Compound  Space group  Method  Remark  Result
Ca3Ga2Si3O12  Ia-3d  DFT (r2SCAN)  -  magnetic moment 0.00 μB per formula unit
MoCo3  R-3m  BEEF-vdW  other calculations of this phase find no net moment  total magnetic moment 0.95 μB per formula unit
Zr2O3Te  Pcca  r²SCAN+rVV10  -  magnetic moment 0.00 μB/formula unit
trigonal NaFeVF₆  P321, No. 150  PBE+U  another spin order may be lower  total magnetic moment 6.00 μB/formula unit
tetragonal Tl₂BaF₄  I4/mmm, No. 139  DFT-PBE  -  net magnetic moment per formula unit 0.00 μB
orthorhombic BaCaRu₂O₆  Imm2, No. 44  DFT-PBE  another spin order may be lower  net magnetic moment 3.92 μB per formula unit
orthorhombic CdSiN₂  Pna2₁, No. 33  DFT (r2SCAN)  -  total spin moment per formula unit 0.00 μB
Co3Ni  Imm2  DFT (r2SCAN)  -  magnetic moment 6.15 μB/formula unit
cubic TiSi₂  Fm-3m, No. 225  DFT-PBE  -  net magnetic moment 0.00 μB/formula unit
tetragonal BiNbO₄  I4₁/a, No. 88  DFT (r2SCAN)  -  net moment 0.00 μB/formula unit
Lu3YO6  Ia-3  DFT (r2SCAN)  -  magnetic moment 0.00 μB/formula unit
cubic Ti₈CN₇  Fm-3m, No. 225  DFT-PBEsol  -  net moment 0.00 μB per formula unit